Simulation summary

According to HSE06, MgTaZn2 (space group Fm-3m) has a cell volume (Z = 4) of 262.5 Å³.

According to r2SCAN, Y2Zn2GeSi (space group Pmmn) has a unit cell volume of 238.3 Å³, a number of formula units Z of 2 and a volume per atom of 19.86 Å³.

According to r2SCAN+rVV10, Nb2PtSe2S4 (space group C2/m) has a volume of the unit cell (Z = 2) of 365.0 Å³.

At the PBEsol level, W2V2Ge3Si5 (space group P4mm) shows a unit cell volume (12 atoms) of 162.5 Å³ and a volume per atom of 13.54 Å³.

According to PET-OMAD-S (machine-learned potential), arsenopyrite-type FeSbS has a unit-cell volume (Z = 4) of 191.6 Å³ and a volume per atom of 15.97 Å³.

At the r2SCAN level, TlZn2(BO3)Br2 (space group R3) shows a cell volume (hexagonal axes, Z = 3) of 629.9 Å³.

At the r2SCAN+D3(BJ) level, C5H4Cl2OS2 (space group C2/c) shows a cell volume of 793.7 Å³, a number of atoms in the cell of 56 and a volume per atom of 14.17 Å³.

At the PBE level, Mg3Si2GeN6 (space group P31m) shows a conventional cell volume (12 atoms) of 140.1 Å³.

According to r2SCAN, ordered MgSe0.5S0.5 (space group P3m1) has a unit cell volume of 97.76 Å³ and a number of atoms in the cell of 4.

At the PET-OMAD-S (machine-learned potential) level, VAu (space group Cmmm) shows a unit cell volume (8 atoms) of 119.4 Å³.

At the HISS level, WSe3 (space group Imma) shows a cell volume V of 357.8 Å³ and a number of atoms in the cell of 16.

At the r2SCAN level, NiGeAs (space group Pmn21) shows a unit cell volume of 93.78 Å³ and a number of formula units Z of 2.

According to r2SCAN, NdMgSi2 (space group I41/amd) has a cell volume (32 atoms) of 665.9 Å³ and a volume per atom of 20.81 Å³.

According to PBEsol, AgBa2Fe2N3 (space group Cc) has a unit cell volume (Z = 4) of 538.6 Å³ and a volume per atom of 16.83 Å³.

According to r2SCAN, PdTaBO6 (space group P2/m) has a unit cell volume (Z = 8) of 735.8 Å³.

According to r2SCAN+D4, PCl6 (space group P-1) has a conventional cell volume (14 atoms) of 394.7 Å³ and a volume per atom of 28.19 Å³.